NpSr$_{2}$Tl$_{3}$S$_{6}$ (space group C2/m)
functional: r2SCAN+rVV10
E(VB) − E(VB−1) in the spin channel of the valence-band maximum: 0.23 eV

C$_{10}$H$_{12}$FeN$_{6}$O$_{2}$PdS$_{4}$ (space group P$\bar{1}$)
functional: r2SCAN+rVV10
phonon cutoff frequency: 3185 cm^-1
arithmetic mean of the phonon frequencies: 937 cm^-1
Debye temperature from the mean phonon frequency: 1798 K
largest phonon DOS gap: 851 cm^-1
zero-point vibrational energy (ZPVE): 174.3 meV per atom
specific heat at constant volume at 298 K: 0.837 J g⁻¹ K⁻¹

CaZn4Ge2 (space group P2/m)
functional: r²SCAN
second-order elastic constant C$_{11}$: 156 GPa
second-order elastic constant C$_{12}$: 17.8 GPa
second-order elastic constant C$_{13}$: 44.2 GPa
second-order elastic constant C$_{22}$: 148 GPa
second-order elastic constant C$_{23}$: 41.2 GPa
second-order elastic constant C$_{33}$: 139 GPa

InTl$_{2}$SbBr$_{6}$ (space group R3)
functional: r2SCAN+rVV10
convex hull distance ΔE$_{hull}$: 123 meV per atom
cohesion energy: 2.67 eV atom⁻¹
density: 5.46 g/cm^3
formation energy with SOC: -0.724 eV atom⁻¹

WNiLaNaO$_{6}$ (space group P2$_{1}$/m)
functional: r2SCAN+U
theoretical bandgap: 3.65 eV

HfS$_{2}$ (space group P6$_{3}$/mmc)
functional: HSE06+D3
net magnetic moment μ: 0.00 μB per atom

Au$_{4}$HfSc (space group P4/mmm), (110) surface, 7.5 Å film
functional: HSE
work function φ: 4.46 eV

Ag$_{4}$Pd$_{2}$Ba$_{3}$ (space group C2/m)
functional: r²SCAN
interband part of Im ε(ω) at a photon energy of 3 eV: 7.5
interband part of Im ε(ω) at a photon energy of 5 eV: 3.5

CrFeB (space group Fmmm)
functional: r²SCAN
remark: metallic, and in good metals electrons carry most of the heat
bulk-to-shear modulus ratio: 1.40
longitudinal acoustic velocity: 7.89 km/s
transverse speed of sound: 4.77 km/s
average sound speed v$_{avg}$: 5.27 km/s
Debye temperature T$_{D}$: 748 K
κ$_{ph}$,min: 2.2 W/(m·K)

phenakite-type MoLi$_{2}$O$_{4}$, holes
functional: r2SCAN + spin-orbit coupling
remark: The holes are so heavy that they may hop rather than move in bands, which the calculation assumes
Seebeck coefficient S at T = 300 K and doping concentration 1e+18 cm⁻³: 761 μV/K
Seebeck coefficient S at T = 300 K and doping concentration 1e+19 cm⁻³: 563 μV/K
Seebeck coefficient S at T = 300 K and doping concentration 1e+20 cm⁻³: 364 μV/K
Seebeck coefficient S at T = 300 K and doping concentration 1e+21 cm⁻³: 161 μV/K

Bi$_{2}$CaO$_{4}$ (space group C2/m)
functional: HSE
theoretical bandgap: 2.91 eV

MgCdSe2 (space group P-4m2)
functional: r2SCAN+rVV10
percent a-axis strain at 1% volumetric strain: 0.32
% change in c per 1% change in cell volume: 0.37